Calculated properties

With vdW-DF-cx, we obtain for cesium hexafluoroaluminate (Cs3AlF6) in I4/mmm a volume of the conventional unit cell (20 atoms) of 393.1 Å³ and a volume per atom of 19.65 Å³. With TPSS, we obtain for PdPtP in P-62m a volume of the conventional unit cell (Z = 3) of 132.5 Å³. Calculations on In4Sn in P21/m with r²SCAN+rVV10 yield a volume of the conventional unit cell (10 atoms) of 266.5 Å³ and a volume per atom of 26.65 Å³. Calculations on HfTiTaN3 in P3m1 with PET-OMAD-S (machine-learned potential) yield a volume of the conventional unit cell (Z = 1) of 62.33 Å³. Calculations on C4H6N2O4 in P-1 with PET-MAD-S 1.6+D3(BJ) (machine-learned potential) yield a volume of the conventional unit cell (Z = 2) of 281.9 Å³. With DFT-HSE06, we obtain for TaSi2C3 in P63mc a volume of the conventional unit cell of 138.8 Å³ and a number of atoms in the cell of 12. With DFT-r2SCAN, we obtain for ZrFe5Ga7 in Imm2 a volume of the conventional unit cell of 368.2 Å³ and a number of formula units Z of 2. With DFT-PBEsol, we obtain for Mg8S7Se in P3m1 a volume of the conventional unit cell of 367.6 Å³ and a number of formula units Z of 1. Calculations on ThNF in F-43m with DFT-r2SCAN yield a volume of the conventional unit cell (Z = 4) of 184.1 Å³ and a volume per atom of 15.34 Å³. Calculations on Cu12ZnAl2GeS16 in I-42m with DFT-r2SCAN yield a volume of the conventional unit cell of 1146 Å³ and a number of formula units Z of 2. Calculations on GaTeI in Pnnm with r²SCAN+D4 yield a volume of the conventional unit cell (Z = 4) of 425.8 Å³. Calculations on Ru9Zn6GeSb8 in Fm-3m with r²SCAN+rVV10 yield a volume of the conventional unit cell of 1674 Å³ and a number of atoms in the cell of 96. Calculations on zirconium titanate (ZrTiO4) in Pmn21 with rigid-ion Morse (force field) yield a volume of the conventional unit cell of 231.5 Å³ and a number of atoms in the cell of 12. Calculations on Er2CuO4 in I4/mmm with DFT-r2SCAN yield a volume of the conventional unit cell of 166.6 Å³ and a number of atoms in the cell of 14. With EAM (force field), we obtain for Cu2Ag7 in P-31m a volume of the conventional unit cell (9 atoms) of 144.1 Å³ and a volume per atom of 16.01 Å³. With DFT-r2SCAN, we obtain for AuAl8 in I4/mmm a volume of the conventional unit cell (18 atoms) of 286.5 Å³. With DFT-r2SCAN, we obtain for Ca4CuZn in P4/mmm a volume of the conventional unit cell of 176.4 Å³ and a number of formula units Z of 1. Calculations on CdGa2As2 in Cmmm with PET-OMAD-S (machine-learned potential) yield a volume of the conventional unit cell (10 atoms) of 202.9 Å³. With DFT-PBEsol, we obtain for L10 PdFe a volume of the conventional unit cell (2 atoms) of 26.33 Å³. Calculations on Sc3In3AlN7 in Cm with DFT-r2SCAN yield a volume of the conventional unit cell of 323.8 Å³ and a number of formula units Z of 2. With DFT-r2SCAN, we obtain for Tb2MgS4 in Cmc21 a volume of the conventional unit cell (Z = 4) of 611.0 Å³ and a volume per atom of 21.82 Å³. With DFT-PBEsol, we obtain for manganese telluride (MnTe) in P63/mmc (remark: not the ground state) a volume of the conventional unit cell of 168.9 Å³, a number of formula units Z of 4 and a volume per atom of 21.11 Å³. With DFT-PBEsol, we obtain for B3 calcium telluride a volume of the conventional unit cell (8 atoms) of 345.3 Å³. With MACE-MPA-0+D3(BJ) (machine-learned potential), we obtain for AgNCO in Cmcm a volume of the conventional unit cell (Z = 4) of 248.5 Å³ and a volume per atom of 15.53 Å³. Calculations on Y3MgAgAu2In2 in Amm2 with DFT-r2SCAN yield a volume of the conventional unit cell (18 atoms) of 410.6 Å³ and a volume per atom of 22.81 Å³. Calculations on Ca3Ir2B in C2/c with r²SCAN+D3(BJ)-ATM yield a volume of the conventional unit cell of 518.5 Å³ and a number of formula units Z of 4. Calculations on PtPdCuSn in I-4m2 with HSEsol yield a volume of the conventional unit cell of 119.9 Å³ and a number of formula units Z of 2. Calculations on RbK2YI6 in R-3 with DFT-PBEsol yield a volume of the conventional unit cell (hexagonal axes) of 1442 Å³ and a number of formula units Z of 3. With DFT-r2SCAN, we obtain for RuRhSb2 in P21/m a volume of the conventional unit cell (8 atoms) of 148.6 Å³. Calculations on Ti6Rh2Mn3Co in I4mm with MACE-MPA-0 (machine-learned potential) yield a volume of the conventional unit cell of 328.0 Å³ and a number of atoms in the cell of 24. With DFT-r2SCAN, we obtain for LaCeCuS4 in P21/m a volume of the conventional unit cell (14 atoms) of 303.4 Å³ and a volume per atom of 21.67 Å³. Calculations on zinc-blende CdTe in F-43m with PBE+D3(BJ) yield a volume of the conventional unit cell of 281.2 Å³, a number of formula units Z of 4 and a volume per atom of 35.15 Å³.